- Li3MgCd2P3 [#156]: r2SCAN unit cell volume 166.7 Å³, number of formula units Z 1, volume per atom 18.52 Å³
- ZnSnO3 [#155]: PBEsol unit cell volume (hexagonal axes, 30 atoms) 343.1 Å³
- TaWAl6 [Cmmm]: r2SCAN unit cell volume (Z = 2) 243.6 Å³, volume per atom 15.23 Å³
- Cd3Hg2SeS4 [#44]: PET-MAD-S 1.6 (machine-learned potential) cell volume 526.8 Å³, number of formula units Z 2
- Tl3AsSeS2 [#8]: WC volume of the conventional unit cell 367.9 Å³, number of formula units Z 2, volume per atom 26.28 Å³
- TbAu3Al7 [#167]: r2SCAN unit cell volume (hexagonal axes, 66 atoms) 1178 Å³
- BeCdSn2P4 [#82]: r2SCAN cell volume V (Z = 2) 360.6 Å³
- Ta2ZrVN4 [#99]: r2SCAN (remark: not the ground state; doubtful) cell volume 84.84 Å³, number of formula units Z 1
- MgCd2Zn5S8 [#156]: PBEsol unit cell volume 334.8 Å³, number of formula units Z 1, volume per atom 20.92 Å³
- MgCuP [#62]: PET-OMat-S (machine-learned potential) volume of the conventional unit cell (Z = 4) 179.3 Å³
- Mn2Fe3Ni3 [#25]: r2SCAN conventional cell volume 96.24 Å³, number of formula units Z 1
- ZrSi3O8 [#42]: PBE conventional cell volume 1011 Å³, number of atoms in the cell 48, volume per atom 21.06 Å³